DFT results

Cu2CoO3 [Pmmn] by DFT (r2SCAN) => total spin moment per formula unit 0.00 μB
KAuS [#63] by rev-vdW-DF2 => magnetic moment 0.00 μB/formula unit
FeNi₂Ga [#123] by DFT (r2SCAN) => total spin moment per formula unit 3.90 μB
hexagonal molybdenum monophosphide by DFT (r2SCAN) => net moment per formula unit 0.00 μB